DFT results

Calculations on Sn_Ga in Zr₂GaSb₃ (No. 115) (1 in 4) with GAM yield a mean density of states in a window of roughly ±0.4 eV centred on E_F of 0.394 states/eV per atom.

Calculations on ErHg3 (P63/mmc) with DFT-r2SCAN yield an average volume per atom of 23 Å³/atom.